First-principles data

PBE predicts that delafossite AgInO2 (R-3m) (+4.5% biaxial strain in the (0001) plane, other dimensions held) has a ΔE vs. the undeformed cell of 36.40 meV atom⁻¹ and a mean in-plane stress σ∥ (positive = tensile) of 8.074 GPa.
r2SCAN predicts that Au (+3% biaxial (110) strain at constant perpendicular cell length) (remark: doubtful) has a ΔE vs. the undeformed cell of 27.51 meV atom⁻¹.
PBE predicts that Co3NiSi4 (P21) (+1.5% biaxial strain in the (100) plane) has a ΔE vs. the undeformed cell of 5.174 meV atom⁻¹ and a mean in-plane stress σ∥ (positive = tensile) of 5.058 GPa.
bond-order (force field) gives zinc-blende CdSe (No. 216) (under biaxial strain of +1% in the (001) plane) a ΔE vs. the undeformed cell of 1.061 meV atom⁻¹ and a mean in-plane stress σ∥ (positive = tensile) of 0.606 GPa.
PBEsol predicts that In7PAs6 (R3) (+3% biaxial strain in the (11-20) plane, other dimensions held) has a ΔE vs. the undeformed cell of 19.46 meV atom⁻¹ and a mean in-plane stress σ∥ (positive = tensile) of 3.516 GPa.
PBEsol+D3 predicts that ZnAl2O4 spinel (Fd-3m) (+1.6% uniaxial strain along [001]) has a ΔE vs. the undeformed cell of 1.358 meV atom⁻¹ and a uniaxial stress (+ tensile, − compressive) of 2.933 GPa.
PET-OMat-S (machine-learned potential) gives C3 Si2 Ti1 (No. 119) (+3% biaxial (001) strain at constant perpendicular cell length) a ΔE vs. the undeformed cell of 25.39 meV atom⁻¹ and a mean in-plane stress σ∥ (positive = tensile) of 11.16 GPa.
EAM (force field) gives Zr2Ni (I4/mcm) (-1.2% uniaxial strain along [100]) a ΔE vs. the undeformed cell of 0.339 meV atom⁻¹ and a uniaxial stress (+ tensile, − compressive) of -0.526 GPa.
PBE gives AgScSe2 (I41/amd) (+2% uniaxial strain along [110], other dimensions held) a ΔE vs. the undeformed cell of 2.725 meV atom⁻¹ and a uniaxial stress (+ tensile, − compressive) of 2.078 GPa.
PET-OMAD-S (machine-learned potential) predicts that the copper indium gallium sulfide CuIn4GaS8 (No. 216) (under biaxial strain of +2% in the (111) plane) has a ΔE vs. the undeformed cell of 6.932 meV atom⁻¹ and a mean in-plane stress σ∥ (positive = tensile) of 2.614 GPa.
PET-MAD-S 1.6 (machine-learned potential) gives MgZn2O3 (I-4m2) (+2% biaxial strain in the (100) plane, other dimensions held) a ΔE vs. the undeformed cell of 8.973 meV atom⁻¹ and a mean in-plane stress σ∥ (positive = tensile) of 5.868 GPa.
PET-OMAD-S (machine-learned potential) predicts that the magnesium zinc oxide MgZnO2 (No. 166) (under biaxial strain of -1.5% in the (11-20) plane) has a ΔE vs. the undeformed cell of 4.944 meV atom⁻¹ and a mean in-plane stress σ∥ (positive = tensile) of -5.548 GPa.
PET-OMat-S (machine-learned potential) predicts that Sc2InN3 (I4/mmm) (-0.75% biaxial strain in the (001) plane) has a ΔE vs. the undeformed cell of 1.469 meV atom⁻¹ and a mean in-plane stress σ∥ (positive = tensile) of -2.657 GPa.
MACE-MPA-0 (machine-learned potential) predicts that bromellite (BeO) (-1.5% biaxial (0001) strain at constant perpendicular cell length) has a ΔE vs. the undeformed cell of 5.193 meV atom⁻¹ and a mean in-plane stress σ∥ (positive = tensile) of -8.165 GPa.
PBEsol gives tetragonal BaO2 (under biaxial strain of -2.4% in the (001) plane) a ΔE vs. the undeformed cell of 13.04 meV atom⁻¹ and a mean in-plane stress σ∥ (positive = tensile) of -5.472 GPa.
PET-OMat-S (machine-learned potential) gives Rb2PtC2 (P-3m1) (-1.5% biaxial strain in the (0001) plane) a ΔE vs. the undeformed cell of 2.196 meV atom⁻¹ and a mean in-plane stress σ∥ (positive = tensile) of -0.890 GPa.
rSCAN predicts that the zinc selenide ZnSe (under biaxial strain of -2.4% in the (001) plane) has a ΔE vs. the undeformed cell of 7.715 meV atom⁻¹ and a mean in-plane stress σ∥ (positive = tensile) of -2.166 GPa.
PET-OMat-S+D3(BJ) (machine-learned potential) predicts that C2 Ge1 Si1 (No. 187) (-3% [1-100] uniaxial strain, lateral dimensions fixed) has a ΔE vs. the undeformed cell of 18.31 meV atom⁻¹ and a uniaxial stress (+ tensile, − compressive) of -14.39 GPa.
MACE-MPA-0 (machine-learned potential) predicts that CoAu2AgSn4 intermetallic (No. 10) (+1% [010] uniaxial strain, lateral dimensions fixed) has a ΔE vs. the undeformed cell of 0.702 meV atom⁻¹ and a uniaxial stress (+ tensile, − compressive) of 1.017 GPa.
r2SCAN gives α-Li2O (+2.4% biaxial (111) strain at constant perpendicular cell length) (remark: doubtful: the cell isn't fully relaxed) a ΔE vs. the undeformed cell of 2.800 meV atom⁻¹ and a mean in-plane stress σ∥ (positive = tensile) of 4.227 GPa.
PW91 gives C2 Hf1 Si1 (No. 115) (under biaxial strain of +0.75% in the (001) plane) a ΔE vs. the undeformed cell of 1.245 meV atom⁻¹ and a mean in-plane stress σ∥ (positive = tensile) of 1.900 GPa.
MACE-MPA-0+D3(BJ) (machine-learned potential) predicts that rock-salt CaS (Fm-3m) (+2% uniaxial strain along [001], other dimensions held) has a ΔE vs. the undeformed cell of 3.619 meV atom⁻¹ and a uniaxial stress (+ tensile, − compressive) of 2.471 GPa.
PBE+D3 gives rock-salt CaSe (under biaxial strain of +2% in the (001) plane) a ΔE vs. the undeformed cell of 7.713 meV atom⁻¹ and a mean in-plane stress σ∥ (positive = tensile) of 2.270 GPa.
EAM (force field) predicts that CoCu3Al3 intermetallic (No. 160) (under biaxial strain of +2.4% in the (0001) plane) (remark: doubtful: it relaxed to a cell whose proportions differ from the given one's by over 8%) has a ΔE vs. the undeformed cell of 7.666 meV atom⁻¹ and a mean in-plane stress σ∥ (positive = tensile) of 3.618 GPa.
r2SCAN predicts that antifluorite Mg2Si (uniaxial strain ∥ [110]: -0.75%) has a ΔE vs. the undeformed cell of 0.451 meV atom⁻¹ and a uniaxial stress (+ tensile, − compressive) of -0.911 GPa.
LDA predicts that the sodium nitride NaN3 (No. 166) (+1.6% biaxial (0001) strain at constant perpendicular cell length) has a ΔE vs. the undeformed cell of 1.265 meV atom⁻¹ and a mean in-plane stress σ∥ (positive = tensile) of 0.901 GPa.
PET-OMAD-S (machine-learned potential) gives the indium aluminum phosphide In3AlP4 (No. 160) (under biaxial strain of +2% in the (0001) plane) a ΔE vs. the undeformed cell of 8.192 meV atom⁻¹ and a mean in-plane stress σ∥ (positive = tensile) of 2.651 GPa.
PET-MAD-S 1.6 (machine-learned potential) predicts that AlB2-type TiB2 (under biaxial strain of -3% in the (0001) plane) has a ΔE vs. the undeformed cell of 29.52 meV atom⁻¹ and a mean in-plane stress σ∥ (positive = tensile) of -19.29 GPa.
PET-OMAD-S (machine-learned potential) gives B2 N1 P1 (No. 156) (+2.4% [1-100] uniaxial strain, lateral dimensions fixed) a ΔE vs. the undeformed cell of 5.669 meV atom⁻¹ and a uniaxial stress (+ tensile, − compressive) of 8.171 GPa.
r2SCAN gives w-BN (No. 186) (-3.6% biaxial (10-10) strain at constant perpendicular cell length) a ΔE vs. the undeformed cell of 57.20 meV atom⁻¹ and a mean in-plane stress σ∥ (positive = tensile) of -45.70 GPa.
PET-MAD-S 1.6 (machine-learned potential) predicts that the palladium arsenide Pd3As (No. 82) (under biaxial strain of -1% in the (001) plane) has a ΔE vs. the undeformed cell of 1.006 meV atom⁻¹ and a mean in-plane stress σ∥ (positive = tensile) of -1.068 GPa.
PBEsol predicts that the yttrium scandium nitride YScN2 (No. 123) (uniaxial strain ∥ [110]: -1%) has a ΔE vs. the undeformed cell of 1.465 meV atom⁻¹ and a uniaxial stress (+ tensile, − compressive) of -3.578 GPa.